Simulation summary

| Crystal | Space group | Functional | Mass density [g/cm³] | Formation energy ΔEcp relative to the most competing phases [meV per atom] | Cohesive energy [eV per atom] |
|---|---|---|---|---|---|
| monoclinic Ni2Mn3O8 | C2/m | DFT (r2SCAN) | 5.35 | 51 | 4.96 |